Calculated properties

We ran r2SCAN, harmonic, at constant volume on LuHfN2 (P4/mmm) (element: Hf) and found that its C_V(298 K) from r2SCAN harmonic phonons is 80.0 J/(mol K).
When amorphous Hf53La19Y19Si9 oxide is calculated with r2SCAN+rVV10 (remark: a learned potential made the glass), the lattice vibrational entropy at 300 K is 2.55 k_B per atom and the zero-point vibrational energy (ZPVE) is 66.0 meV per atom.
When Ca6GaAl2 (Immm) is calculated with r2SCAN meta-GGA, the ΔE_hull is 72 meV per atom, the cohesive energy is 2.71 eV per atom, the DOS at E_F is 0.57 per eV per atom, the unrenormalised electronic heat capacity coefficient is 12.06 mJ/(mol K²) and the volumetric mass density is 2.15 g/cm³.
We ran r2SCAN meta-GGA on FeRhIr4 (Pmmm) and found that its ΔE_hull is 47 meV per atom, its cohesive energy is 6.48 eV per atom, its DOS at E_F is 0.90 per eV per atom, its unrenormalised electronic heat capacity coefficient is 12.78 mJ/(mol K²), its volumetric mass density is 18.6 g/cm³ and its formation enthalpy with spin-orbit coupling is -0.054 eV per atom.
When amorphous HfO2–ZrO2–Lu2O3–TiO2 (54.3 mol% HfO2, 30.9 mol% ZrO2, 6.4 mol% Lu2O3, 8.5 mol% TiO2) is calculated with r2SCAN+rVV10 (remark: a learned potential made the glass), the lattice vibrational entropy at 300 K is 2.38 k_B per atom and the zero-point vibrational energy (ZPVE) is 67.7 meV per atom.
In experiments on Al2Mo3O12 (P21/c), the standard entropy is 286.6 J/(mol K). When Al2Mo3O12 (Pbcn) is calculated with r2SCAN, harmonic, the upper-to-lower edge frequency ratio of the lowest phonon band gap (r2SCAN, 1 if no gap) is 1.02, the ZPVE (r²SCAN) is 79.8 meV per atom and the vibrational entropy S_vib at 298 K (r2SCAN) is 314 J/(mol K).
We ran r2SCAN meta-GGA on La2Ir2In (P4/mbm) and found that its ΔE_hull is 77 meV per atom, its cohesive energy is 5.61 eV per atom, its DOS at E_F is 0.45 per eV per atom, its unrenormalised electronic heat capacity coefficient is 5.35 mJ/(mol K²), its volumetric mass density is 10.84 g/cm³ and its formation enthalpy with spin-orbit coupling is -0.683 eV per atom.
When Nb3Ni3C (Fd-3m) is calculated with r2SCAN meta-GGA, the constant-volume heat capacity at 50 K is 38.5 J/(mol K), the constant-volume heat capacity at 100 K is 94.5 J/(mol K), the constant-volume heat capacity at 200 K is 137.2 J/(mol K), the constant-volume heat capacity at 298 K is 153.3 J/(mol K), the constant-volume heat capacity at 600 K is 168.0 J/(mol K) and the constant-volume heat capacity at 1000 K is 172.2 J/(mol K).
We ran r2SCAN+U on Na2FeRuO6 (P2_1/c) and found that its ΔE_hull is 101 meV per atom, its DOS at E_F is 0.27 per eV per atom, its unrenormalised electronic heat capacity coefficient is 6.3 mJ/(mol K²) and its volumetric mass density is 4.63 g/cm³.
We ran r2SCAN meta-GGA on MnFe2CuN (P4/mmm) and found that its ΔE_hull is 124 meV per atom, its cohesive energy is 4.36 eV per atom, its DOS at E_F is 0.38 per eV per atom, its unrenormalised electronic heat capacity coefficient is 4.45 mJ/(mol K²) and its volumetric mass density is 7.20 g/cm³.
We ran PBEsol+DMFT on L11 CuNi (R-3m) and found that its γ is 9.210 mJ/(mol K²).
We ran PET-MAD, harmonic, on a structure that the potential relaxed and DFT didn't on SrGaSn5 (P3m1) and found that its MLIP ratio of the top to the bottom of the first phonon gap (1 if gapless) is 1.05, its MLIP zero-point energy E_ZPE is 21.9 meV per atom and its S_vib (298 K, MLIP) is 301.7 J/(mol K).
When LaMn3Ga4O12 (Im-3) is calculated with r2SCAN+U, the phonon contribution to the entropy (T = 50 K) is 14 J/(mol K), the phonon contribution to the entropy (T = 100 K) is 74 J/(mol K), the phonon contribution to the entropy (T = 200 K) is 220 J/(mol K), the phonon contribution to the entropy (T = 298 K) is 356 J/(mol K), the phonon contribution to the entropy (T = 600 K) is 654 J/(mol K) and the phonon contribution to the entropy (T = 1000 K) is 896 J/(mol K).
We ran a learned potential, harmonic, on a structure that the potential relaxed and DFT didn't on GaVO4 (P2_1/c) and found that its MLIP ratio of the top to the bottom of the first phonon gap (1 if gapless) is 1.09, its MLIP zero-point energy E_ZPE is 76.9 meV per atom and its S_vib (298 K, MLIP) is 114.6 J/(mol K).
We ran r2SCAN meta-GGA on Sr2Au3Sn4Ge (P-4m2) and found that its ΔE_hull is 32 meV per atom, its cohesive energy is 3.58 eV per atom, its DOS at E_F is 0.32 per eV per atom, its unrenormalised electronic heat capacity coefficient is 7.4 mJ/(mol K²), its volumetric mass density is 8.59 g/cm³ and its formation enthalpy with spin-orbit coupling is -0.514 eV per atom.
We ran r2SCAN, quasi-harmonic to first order, at constant pressure, with the electrons' part, if any on ScTi3N4 (R-3m) and found that its r2SCAN isobaric heat capacity at 300 K is 151.2 J/(mol K).
When Sr3Al4O9 (P-1) is calculated with r2SCAN meta-GGA, the constant-volume heat capacity at 50 K is 48 J/(mol K), the constant-volume heat capacity at 100 K is 122 J/(mol K), the constant-volume heat capacity at 200 K is 224 J/(mol K), the constant-volume heat capacity at 298 K is 286 J/(mol K), the constant-volume heat capacity at 600 K is 362 J/(mol K) and the constant-volume heat capacity at 1000 K is 384 J/(mol K).
We ran r2SCAN meta-GGA on CoIrCuSi (F-43m) and found that its ΔE_hull is 89 meV per atom, its cohesive energy is 5.38 eV per atom, its DOS at E_F is 0.27 per eV per atom, its unrenormalised electronic heat capacity coefficient is 2.52 mJ/(mol K²), its volumetric mass density is 11.91 g/cm³ and its formation enthalpy with spin-orbit coupling is -0.267 eV per atom.
When NaZn(CO3)(OH) (Pc) is calculated with r2SCAN meta-GGA, the constant-volume heat capacity at 50 K is 27.2 J/(mol K), the constant-volume heat capacity at 100 K is 64.8 J/(mol K), the constant-volume heat capacity at 200 K is 103.2 J/(mol K), the constant-volume heat capacity at 298 K is 125.6 J/(mol K), the constant-volume heat capacity at 600 K is 162.4 J/(mol K) and the constant-volume heat capacity at 1000 K is 180.0 J/(mol K).
When Lu2Ni2In (P4/mbm) is calculated with r2SCAN meta-GGA, the ΔE_hull is 28 meV per atom, the cohesive energy is 4.60 eV per atom, the DOS at E_F is 0.53 per eV per atom, the unrenormalised electronic heat capacity coefficient is 6.25 mJ/(mol K²) and the volumetric mass density is 10.42 g/cm³.
We ran r2SCAN meta-GGA on Er6Co2Ga (Immm) and found that its ΔE_hull is 15 meV per atom, its DOS at E_F is 0.69 per eV per atom, its unrenormalised electronic heat capacity coefficient is 14.67 mJ/(mol K²), its volumetric mass density is 9.45 g/cm³ and its total magnetic moment μ_tot excluding 4f electrons is 0.30 μB per formula unit.
When NbPt2 (Immm) is calculated with PBEsol+DMFT, the γ is 4.008 mJ/(mol K²).
We ran r2SCAN meta-GGA on Fe5NiRh2 (I4/mmm) and found that its ΔE_hull is 39 meV per atom, its cohesive energy is 4.99 eV per atom, its DOS at E_F is 0.66 per eV per atom, its unrenormalised electronic heat capacity coefficient is 12.48 mJ/(mol K²) and its volumetric mass density is 9.01 g/cm³.
When Y2In2Ga (C2/m) is calculated with r2SCAN meta-GGA, the ΔE_hull is 67 meV per atom, the cohesive energy is 3.79 eV per atom, the DOS at E_F is 0.62 per eV per atom, the unrenormalised electronic heat capacity coefficient is 7.30 mJ/(mol K²) and the volumetric mass density is 6.36 g/cm³.
When ScCo4Ge6 (I-42m) is calculated with PBEsol+DMFT at 600 K with a fixed double counting, the relative DMFT spectral weight of the magnetic ions at the poorer gap edge (taken as 0 for no gap or a gap set by a wide band) is 0.00 % and the electronic heat capacity coefficient by DMFT is 13.8 mJ/(mol K²).
We ran r2SCAN meta-GGA on SrZnGe (P63/mmc) and found that its ΔE_hull is 15 meV per atom, its cohesive energy is 3.00 eV per atom, its DOS at E_F is 0.23 per eV per atom, its unrenormalised electronic heat capacity coefficient is 1.62 mJ/(mol K²) and its volumetric mass density is 5.08 g/cm³.
When LiCd3 (P63/mmc) is calculated with r2SCAN meta-GGA, the ΔE_hull is 0.0 meV per atom, the cohesive energy is 1.38 eV per atom, the DOS at E_F is 0.27 per eV per atom, the unrenormalised electronic heat capacity coefficient is 2.56 mJ/(mol K²) and the volumetric mass density is 7.30 g/cm³.
When Cu3Nb2O8 (P-1) is calculated with r2SCAN meta-GGA, the constant-volume heat capacity at 50 K is 47 J/(mol K), the constant-volume heat capacity at 100 K is 112 J/(mol K), the constant-volume heat capacity at 200 K is 200 J/(mol K), the constant-volume heat capacity at 298 K is 247 J/(mol K), the constant-volume heat capacity at 600 K is 299 J/(mol K) and the constant-volume heat capacity at 1000 K is 315 J/(mol K).
When CeCoAl4Si2 (P4/mmm) is calculated with PBEsol, harmonic, the PBEsol first phonon gap edge ratio (upper/lower, 1 if gapless) is 1.22, the ZPE (PBEsol) is 46.6 meV per atom, the vibrational contribution to the entropy at T = 298 K from DFT-PBEsol is 196.8 J/(mol K) and the volumetric heat capacity at 298 K (PBEsol, harmonic approximation) is 2.181 MJ/(m³·K).
When TiMnPdCd (Pmmm) is calculated with PBEsol+DMFT, the γ is 44.72 mJ/(mol K²).
We ran r2SCAN meta-GGA on CuGaCrSe4 (P4_122) and found that its ΔE_hull is 84 meV per atom, its cohesive energy is 3.47 eV per atom, its DOS at E_F is 0.54 per eV per atom, its unrenormalised electronic heat capacity coefficient is 8.89 mJ/(mol K²) and its volumetric mass density is 5.79 g/cm³.
When ZnBe2Si3N6 (Cm) is calculated with r2SCAN, quasi-harmonic to first order, at constant pressure, with the electrons' part, if any, the r2SCAN isobaric heat capacity at 300 K is 169 J/(mol K).